DFT results

r2SCAN predicts that MnGe2Te2F2 (P-4m2) has a VB1–VB2 splitting in the spin channel of the VBM of 0.40 eV.
r2SCAN+rVV10 predicts that cesium tribromocuprate(II) (C222_1) has a VB1–VB2 splitting in the spin channel of the VBM of 0.00 eV.
r2SCAN+rVV10 predicts that TlAuPaTe3 (P2_1/m) has a VB1–VB2 splitting in the spin channel of the VBM of 0.00 eV.
r2SCAN+U gives SrFe(TeO3)2 (C2/c) a VB1–VB2 splitting in the spin channel of the VBM of 1.12 eV.